Simulation summary

- Zn2Hg2SSe3 (P3m1, no. 156): LDA+SOC lowest optical phonon at the zone centre (negative if imaginary) 24.52 cm⁻¹
- MoPd8 (I4/mmm, no. 139): MACE-MPA-0 (machine-learned potential) lowest optical phonon at the zone centre (negative if imaginary) 102.0 cm⁻¹
- L12 Au3Cu, +3.6% shear strain between [110] and [001]: PET-OMat-S (machine-learned potential) lowest optical phonon at the zone centre (negative if imaginary) 70.09 cm⁻¹
- PdAg2Sn4 (R-3m, no. 166): SevenNet-0 (machine-learned potential) lowest optical phonon at the zone centre (negative if imaginary) 36.41 cm⁻¹